Calculated properties

At the r²SCAN level, Pt₃Cd₂Cu (space group P-3m1) shows a formation energy of -0.18 eV atom⁻¹.
According to r²SCAN+rVV10, Tl2HgSiTe4 (space group I-42m) has a shortest Si–Te distance of 2.55 Å, a shortest Hg–Te distance of 2.86 Å and a shortest Tl–Te distance of 3.48 Å.
According to PET-MAD-S 1.6 (machine-learned potential), BaPbTe₂ (space group R-3m) has a c44 of 30.98 GPa, a ν (Hill average) of 0.260, a longitudinal wave velocity of the polycrystalline aggregate of 3.097 km/s, a polycrystalline transverse sound velocity of 1.764 km/s and a Debye characteristic temperature from elastic data of 172.2 K.
According to r²SCAN+rVV10, CsTlCu2Se2 (space group Cmcm) has a volume of 28.6 Å³/atom.